DFT results

Ba5PdAg (P2_1/m, No. 11); DFT (r2SCAN); net magnetic moment μ 0.00 μB/atom
La2RhPdZn (P21/m); DFT (r2SCAN); ε″ (interband, 3 eV) 15; ε″ (interband, 5 eV) 7.0
Mg5AuIn2 (Pbam); DFT (r2SCAN); N(EF) 0.35 per eV per atom
wurtzite zinc monoxide (P6_3mc, No. 186), Na(Zn)-N(O) complex; DFT (r2SCAN); ε(-/2+) − Ev 0.04 eV
bixbyite yttrium sesquioxide, Zn(Y) defect, position 24d, fractional coordinates 0.28, 0, 0.25, growth limit with the lowest E_form for this defect; r2SCAN with HSE06 band edges; energy of formation for net charge +3 with the electron chemical potential at the VBM 0.54 eV; energy of formation for net charge +1 with the electron chemical potential at the VBM 1.88 eV; energy of formation for net charge 0 with the electron chemical potential at the VBM 2.52 eV; energy of formation for net charge -1 with the electron chemical potential at the VBM 3.95 eV
BiCrTiO6 (P42nm); r2SCAN+U; vib. free energy (50 K) 69 meV/atom; vib. free energy (100 K) 68 meV/atom; vib. free energy (200 K) 61 meV/atom; vib. free energy (298 K) 46 meV/atom; vib. free energy (600 K) -34 meV/atom; vib. free energy (1000 K) -195 meV/atom
Ti4NbFe (C2/m, No. 12); DFT (r2SCAN); Weiss temperature 68 K
Ga31O45(BO3) (P1, No. 1), (111) face; DFT (r2SCAN); surface energy 1.29 J/m^2
Zr4Ga3Ge (Pmm2, No. 25), (111) face, slab: large; RPBE; H adsorption energy (RPBE) -0.629 eV
InSbTe2 (C2/m, No. 12), pressurized to 1 GPa; DFT (r2SCAN); lattice parameter a 18.55 angstrom; lattice constant b 4.245 angstrom; cell parameter along the c axis 7.400 angstrom; mass per unit volume 5.612 g/cm3; average distance from each atom to its closest neighbor 2.877 angstrom; shortest Te nearest-neighbour distance 2.843 angstrom
C14H11NO2 (P-1, No. 2); r2SCAN+rVV10; electron effective mass 9.00 m_e
K3SbO3 (P2_13, No. 198); DFT (r2SCAN); shear modulus 10.5 GPa; modulus of elasticity in tension 27.3 GPa; Poisson ratio 0.30; mass per unit volume 3.26 g/cm3; bulk modulus (K) 23.2 GPa; Ranganathan–Ostoja-Starzewski anisotropy index 0.26